DFT results

With DFT-r2SCAN, we obtain for Ca2Ni3Zn in P6_3/mmc an energy above hull of 29 meV/atom, a cohesive energy of 3.43 eV/atom, a states at Fermi level of 0.59 per eV per atom, an unenhanced Sommerfeld coefficient of 8.34 mJ/(mol K²) and a density of 5.57 g/cm³. With PBEsol+DMFT, we obtain for ordered HfIrCoIn0.5Ga0.5 in P-4m2 (ordered P-4m2 structure with 100% unlike-atom pairs) an electronic heat capacity coefficient γ of 21.752 mJ/(mol K²). With DFT-r2SCAN, we obtain for ScCu2AgGa2 in P-3m1 an energy above hull of 71 meV/atom, a cohesive energy of 3.67 eV/atom, a states at Fermi level of 0.45 per eV per atom, an unenhanced Sommerfeld coefficient of 6.36 mJ/(mol K²) and a density of 7.49 g/cm³. With DFT-r2SCAN, we obtain for NaPtAuO4 in Imma an energy above hull of 75 meV/atom, a cohesive energy of 3.79 eV/atom, a states at Fermi level of 0.58 per eV per atom, an unenhanced Sommerfeld coefficient of 9.52 mJ/(mol K²), a density of 8.36 g/cm³ and a formation energy with spin-orbit coupling of -0.732 eV/atom.